Within DFT-r2SCAN, TiCu2Pt2 in I4/mmm is found to have a cell volume V of 141.3 Å³, a number of formula units Z of 2 and a volume per atom of 14.13 Å³.
Mo4IrPt3 in Amm2 was studied in PET-OMat-S (machine-learned potential), where its cell volume V (Z = 2) equals 243.9 Å³.
Pd4ZnCuAl2 in Cmmm, No. 65 was studied in AM05, where its cell volume V equals 217.1 Å³, its number of atoms in the cell equals 16 and its volume per atom equals 13.57 Å³.
Sr6Cu2N in P2_1/c, No. 14 was studied in DFT-r2SCAN, where its cell volume V (Z = 2) equals 607.0 Å³.
Within DFT-r2SCAN, ZrSiO4 in P-6m2 is found to have a cell volume V of 279.9 Å³, a number of atoms in the cell of 12 and a volume per atom of 23.32 Å³.
Within PET-MAD-S 1.6 (machine-learned potential), CaCu5-type LaCu5 in P6/mmm, No. 191 is found to have a cell volume V of 91.20 Å³ and a number of formula units Z of 1.
Within rVV10, Ca6S2OCl6 in P-31m, No. 162 is found to have a cell volume V (Z = 1) of 363.1 Å³.
Within DFT-r2SCAN, V3Rh2Pt in P4/mmm is found to have a cell volume V of 81.61 Å³ and a number of formula units Z of 1.